Within r²SCAN, amorphous Co54Zr20Fe19B7 alloy (at.%) (remark: a learned potential made the glass; this method failed its lab check) is found to have a vibrational thermal conductivity at 300 K of 0.76 W/(m K).
amorphous Fe55Co34Ta11 alloy (at.%) was studied in r²SCAN (remark: a learned potential made the glass; some cells are partly ordered; this method failed its lab check), where its vibrational thermal conductivity at 300 K equals 0.79 W/(m K).